Simulation summary

Formula; Symmetry; Theory; Result
Na6CuF8; I4/mmm; r²SCAN; copper site moment 0.78 μB
La3Mg3IrIn2; P-62m, No. 189; r²SCAN; lanthanum site moment 0.04 μB
Bi4Al7CrO18; P2, No. 3; r2SCAN+U; chromium site moment 2.41 μB
K3Ce2PuTe6; C2/m; r2SCAN+rVV10; "cerium site moment 1.04 μB; plutonium site moment 4.96 μB"